1. Zn2B3O6 [I-43m]: LDA conventional cell volume (Z = 4) 378.0 Å³
2. Cu3Mo2O8(OH)2 [P-1]: r2SCAN conventional cell volume (Z = 1) 207.2 Å³
3. Al4C2SSe [I-4]: r2SCAN conventional cell volume 252.6 Å³, number of formula units Z 2
4. KNa2Au3SbP [R3m]: PET-OMat-S (machine-learned potential) conventional cell volume (hexagonal axes, 24 atoms) 618.3 Å³
5. HfTi2AlB [P4/mmm]: HSE06 conventional cell volume (5 atoms) 82.13 Å³
6. B3PSb2 [P3m1]: LDA conventional cell volume 92.32 Å³, number of formula units Z 1
7. KLi2Bi3S6 [C2/m]: r2SCAN conventional cell volume (24 atoms) 581.5 Å³, volume per atom 24.23 Å³
8. Ba2CuSi3 [Fmmm]: r2SCAN conventional cell volume (Z = 8) 1212 Å³
9. Ca2CdAs2 [Cmc2_1]: r2SCAN conventional cell volume (Z = 4) 509.6 Å³
10. Ti4Ni2C [Fd-3m]: r2SCAN conventional cell volume 1463 Å³, number of atoms in the cell 112
11. Hf3Pt2Al4 [C2/m]: r2SCAN conventional cell volume (Z = 2) 310.5 Å³
12. Ta2Cr2O11 [R-3m]: rVV10 conventional cell volume (hexagonal axes, Z = 3) 653.8 Å³
13. HgIn4Se3 [Pmn21]: r2SCAN+rVV10 conventional cell volume 515.7 Å³, number of atoms in the cell 16
14. SnZnSe2 [P3m1]: HSE06+D3(BJ) conventional cell volume 211.9 Å³, number of formula units Z 2, volume per atom 26.49 Å³
15. FeZrF7 [C2/m]: r2SCAN+U+rVV10 conventional cell volume 900.7 Å³, number of formula units Z 8
16. SrRhBi [P2_1/c]: r2SCAN conventional cell volume (12 atoms) 332.0 Å³
17. DyNi4In6 [I-42m]: r2SCAN conventional cell volume 417.1 Å³, number of formula units Z 2, volume per atom 18.96 Å³
18. ScTiPtGa [P4mm]: PBEsol conventional cell volume 65.00 Å³, number of formula units Z 1
19. BeCd3STe3 [R3m]: PET-OMat-S (machine-learned potential) conventional cell volume (hexagonal axes, Z = 3) 723.4 Å³, volume per atom 30.14 Å³
20. WP2Se7 [C2]: r2SCAN+rVV10 conventional cell volume (80 atoms) 2192 Å³
21. Sc2RuGeSi [C2/m]: PET-OMat-S (machine-learned potential) conventional cell volume 353.1 Å³, number of atoms in the cell 20
22. rocksalt barium sulphide: PET-OMAD-S+D3(BJ) (machine-learned potential) conventional cell volume 246.0 Å³, number of atoms in the cell 8
23. MgWSe4 [P2/c]: PBEsol conventional cell volume (Z = 2) 277.0 Å³, volume per atom 23.08 Å³
24. W2TiS5Te [Cm]: HSE06+D3 conventional cell volume (18 atoms) 356.9 Å³